Formula & Space group & Case & Functional & Result \\
\hline
Pb$_{2}$SrRb$_{2}$S$_{4}$ & C2/m & - & r2SCAN+rVV10 & electron DOS mass m$_{de}$ 0.82 m0; CB effective density of states at 300 K 1.9e+19 cm⁻³; energy offset of the second conduction band from the first 0.46 eV; hole effective mass m$_{p}$* 1.2 m0; m$_{h}$* (DOS) 2.6 m0; effective DOS N$_{v}$ (T = 300 K) 1e+20 cm⁻³ \\
Ruddlesden-Popper dibarium stannate & I4/mmm & +1.5% shear, axes [001] and [100] & CHGNet 0.3.0 (machine-learned potential) & frequency of the lowest Γ-point optical mode (negative values denote imaginary frequencies) 80.80 cm-1 \\
Sr2CoO2Cl2 & I4/mmm & at 300 K & r2SCAN+U & median phonon group velocity (heat-carrying modes, minimum-κ direction) 1.6 km/s; median lifetime of heat-carrying phonons along the direction of lowest thermal conductivity 8.7 ps \\
ZnHg$_{2}$Rb$_{3}$F$_{9}$ & P$\bar{3}$m1 & - & HSE06 & computed electronic band gap 3.17 eV \\
LaBi(100) [Fm$\bar{3}$m]/GeO$_{2}$(10$\bar{1}$1) [P3$_{1}$21] junction & - & - & r2SCAN+rVV10 & shortest interatomic distance across the interface 2.18 Å \\
CdCl$_{2}$(0001) [R$\bar{3}$m]/Ta$_{3}$N$_{5}$(001) [Cmcm] junction & - & - & r2SCAN+rVV10 & work of separation 0.336 J/m²; shortest interatomic distance across the interface 2.89 Å; potential step due to the interface dipole -0.640 eV \\
Zn$_{3}$Sr & Cmcm & - & r²SCAN & ħω_p 4.77 eV; rms Fermi velocity ⟨v_F²⟩^(1/2) 6.74 ×10⁵ m/s; ρλ 15.5 ×10⁻¹⁶ Ω m²; smallest intraband plasma frequency 3.48 eV; largest principal plasma frequency 5.68 eV; resistivity scaling figure of merit ρλ for the best axis 11.6 ×10⁻¹⁶ Ω m² \\
Y$_{2}$B$_{6}$O$_{10}$(OH)$_{4}$·H$_{2}$O & C2/c & - & r2SCAN+rVV10 & formation energy relative to the convex hull 0.0 meV atom⁻¹; cohesive energy per atom 6.00 eV/atom; theoretical density 3.17 g/cm³ \\